When monoclinic FrF$_5$ (#15) is calculated with r²SCAN, the m$_h$* along a is 0.74 m_0 and the effective hole mass parallel to b is 10 m_0.
We ran r2SCAN+rVV10 on orthorhombic BaTiO$_3$ (010) with a hexagonal Hf (10$\bar{1}$1) overlayer (remark: this method failed a lab check: work of separation) and found that its work of separation W$_{sep}$ is 2.68 J/m2.
We ran r2SCAN+U+rVV10 on MoCl3 (P-31c) (at 300 K) and found that its κ$_L$ is 3.4 W/(m·K), its isotope-pure lattice thermal conductivity (LTC) is 3.5 W/(m·K), its phonon thermal conductivity for a grain size of 100 nm is 2.6 W/(m·K), its thermal diffusivity due to phonons is 2.2 mm²/s, its isochoric heat capacity Cv is 1.57 MJ/(m³ K) and its heat-capacity-weighted anharmonic linewidth-to-frequency ratio in percent is 1.2.
When electrons in Ba2MgBi2 (Ibam) is calculated with HSE06 + spin-orbit coupling, the (PF/τ)_max (300 K, abs(S) ≥ 100 μV/K) is 6.0 ×10¹⁰ W/(m K² s).
When Na2PtCl2F4 (C2/m) is calculated with r²SCAN, the calculated bandgap energy is 2.52 eV.
When rhombohedral SrLa$_2$Pt (#160) is calculated with r²SCAN, the unscreened free-electron (Drude) plasma energy is 1.98 eV, the minimum unscreened ħω_p over polarizations is 1.70 eV, the energy of the lowest plasmon mode is 7.19 eV, the −ε′/ε″ (633 nm) is 0.53, the solar absorptance at zero transmittance is 43 % and the visible light transmittance of a 10 nm film is 42 %.
When β-Al0.5In0.25Ga1.25O3/β-Al1.5In0.5O3 on β-Al0.5In0.25Ga1.25O3(−201) is calculated with a dielectric-dependent hybrid + spin-orbit coupling (remark: this method failed a lab check: barrier for holes), the valence band offset of β-Al$_{0.5}$In$_{0.25}$Ga$_{1.25}$O$_3$ with respect to β-Al$_{1.5}$In$_{0.5}$O$_3$ is 0.232 eV.
When Ag16Sn7WTe8S16 (Fmm2) is calculated with r2SCANh, the calculated bandgap energy is 0.77 eV.
We ran r²SCAN on the magnesium–magnesium complex (Mg$_\text{Hf}$–Mg$_\text{Hf}$) in monoclinic hafnium oxide (#14) (remark: the host may rearrange around Mg_Hf–Mg_Hf(-1)) and found that its (2−/−) thermodynamic transition level above the valence band edge is 0.81 eV.
When a substitutional dysprosium impurity at the rubidium site (Dy$_\text{Rb}$) in NaCl-type rubidium hydride (host decomposition products as atomic reservoirs) is calculated with r2SCAN+rVV10 with HSE06 band edges (remark: further charges may be stable), the energy of defect formation with the Fermi level at the gap centre is 0.54 eV.
When electrons in Ga7BN8 (Cm) is calculated with HSE06 + spin-orbit coupling, the peak relaxation-time-normalized power factor at room temperature is 2.0 ×10¹⁰ W/(m K² s), the peak relaxation-time-normalized power factor at 600 K is 5.5 ×10¹⁰ W/(m K² s) and the peak relaxation-time-normalized power factor at 900 K is 9.8 ×10¹⁰ W/(m K² s).
When Pd5Mg (Cmmm) is calculated with HSE06, the density of states N(E) averaged over approximately E$_F$ ± 0.2 eV is 0.600 states/eV per atom.